DFT results

| crystal | symmetry | theory | effective density of states in the valence band at 300 K [per cm³] | E(VB) − E(VB−1) in the spin channel of the valence-band maximum [eV] | energy separation between the spin-up and spin-down valence-band maxima [eV] |
|---|---|---|---|---|---|
| Rb2BaPaS4 | #10 | r²SCAN+rVV10 | 5.6e+20 | 1.97 | 1.95 |